According to r2SCAN shifted to the HSE06 gap + SOC, olivine-type Li₂ZnI₄ has an optical absorption edge at 1 μm⁻¹ (direct transitions only) of 4.09 eV, a calculated onset–gap separation (E_onset − E_gap) of 0.12 eV, an optical absorption edge at 10 μm⁻¹ (direct transitions only) of 4.73 eV, an absorption coefficient at 589 nm from direct transitions of 0.00 per μm and a theoretical maximum power conversion efficiency of a 0.5 μm thick solar cell from direct absorption of 0.0 %.

At the r2SCAN shifted to the HSE06 gap + SOC level, K4BiSc3O8 (space group R-3m) shows an optical absorption edge at 1 μm⁻¹ (direct transitions only) of 3.74 eV, a calculated onset–gap separation (E_onset − E_gap) of 0.53 eV, an optical absorption edge at 10 μm⁻¹ (direct transitions only) of 3.74 eV, an absorption coefficient at 589 nm from direct transitions of 0.00 per μm and a theoretical maximum power conversion efficiency of a 0.5 μm thick solar cell from direct absorption of 0.4 %.

According to r2SCAN+rVV10 shifted to the HSE06 gap, RbNaTl₂Br₄ (space group P2/m, No. 10) has an optical absorption edge at 1 μm⁻¹ (direct transitions only) of 4.06 eV, a calculated onset–gap separation (E_onset − E_gap) of 0.35 eV, an optical absorption edge at 10 μm⁻¹ (direct transitions only) of 4.80 eV, an absorption coefficient at 589 nm from direct transitions of 0.00 per μm and a theoretical maximum power conversion efficiency of a 0.5 μm thick solar cell from direct absorption of 0.2 %.

According to r2SCAN shifted to the HSE06 gap, BaCaCuF₇ (space group P2₁/c, No. 14) has an optical absorption edge at 1 μm⁻¹ (direct transitions only) of 3.71 eV, a calculated onset–gap separation (E_onset − E_gap) of 0.09 eV, an optical absorption edge at 10 μm⁻¹ (direct transitions only) of 4.07 eV, an absorption coefficient at 589 nm from direct transitions of 0.00 per μm and a theoretical maximum power conversion efficiency of a 0.5 μm thick solar cell from direct absorption of 0.4 %.

According to r2SCAN+U shifted to the HSE06 gap, RbK₂UCl₆ (space group R3, No. 146) has an optical absorption edge at 1 μm⁻¹ (direct transitions only) of 3.19 eV, a calculated onset–gap separation (E_onset − E_gap) of 0.13 eV, an optical absorption edge at 10 μm⁻¹ (direct transitions only) of 3.49 eV, an absorption coefficient at 589 nm from direct transitions of 0.00 per μm and a theoretical maximum power conversion efficiency of a 0.5 μm thick solar cell from direct absorption of 1.7 %.

At the r2SCAN+U+rVV10 shifted to the HSE06 gap level, NiPt(NH₃)₄(C₂O₄)₂·4H₂O (space group I222, No. 23) shows an optical absorption edge at 1 μm⁻¹ (direct transitions only) of 4.92 eV, a calculated onset–gap separation (E_onset − E_gap) of 0.30 eV, an optical absorption edge at 10 μm⁻¹ (direct transitions only) of 5.79 eV, an absorption coefficient at 589 nm from direct transitions of 0.00 per μm and a theoretical maximum power conversion efficiency of a 0.5 μm thick solar cell from direct absorption of 0.0 %.